DFT results

Al<sub>3</sub>MoO<sub>6</sub> (space group #155)
functional: r²SCAN+U
volumetric mass density: 4.89 g/cm^3
energy relative to the most stable decomposition products: 24 meV atom⁻¹

TaC<sub>2</sub> (space group #191)
functional: revPBE
D(E) averaged from about 0.2 eV below to about 0.2 eV above E<sub>F</sub>: 0.451 states/eV per atom
average v<sub>F</sub>: 7.623 10⁵ m/s
Drude plasma energy ħω_p averaged over directions: 9.864 eV
free-carrier plasma energy in the ab plane: 9.927 eV
Drude plasma energy ħω_p along the c axis: 9.737 eV
orientation-averaged ρλ product: 4.559 10⁻¹⁶ Ω m²

Li4SrBi2 (space group P63/mmc)
functional: r²SCANh
formation energy per atom: -0.81 eV per atom

Zn2CoMnO4 (space group Pm)
functional: r²SCAN+U+rVV10
theoretical band gap E<sub>g</sub>: 0.21 eV

CuCrVO<sub>7</sub> (space group #1)
functional: r²SCAN+U
mean atomic volume: 13.3 Å³ per atom

LiHCl<sub>2</sub> (space group #166)
functional: vdW-DF-cx
volumetric mass density: 1.81 g/cm^3
energy relative to the most stable decomposition products: 40 meV atom⁻¹

ThTeF<sub>2</sub> (space group #59)
functional: HSE
theoretical smallest direct gap: 2.15 eV

Li3SmTl4 (space group Cmcm)
functional: the free ion's multiplets
effective magnetic moment of the free f ion at 300 K: 1.6 μB

(10-14)-oriented ZrNbN<sub>2</sub> surface (space group #166)
functional: GGA-PBE
electron work function: 2.66 eV

CsPbF3 (space group R3c)
functional: GGA-PBEsol
PBEsol share of the thermal expansion from γ > 0 modes offset by γ < 0 modes at 300 K: 4 %

Na15U2P3 (space group R-3m)
functional: r²SCAN
remark: the magnetic order is undecided
maximum on-site magnetic moment: 1.99 μB
saturation magnetization: 0.07 T
absolute spin polarisation at the Fermi level: 32 %
E(lowest non-FM order) − E(FM): 0.0 meV per magnetic atom

1T-TiSe<sub>2</sub>, two-dimensional crystal, 4-layer
functional: PBE+D3(BJ)
energy of cleavage: 0.62 J/m2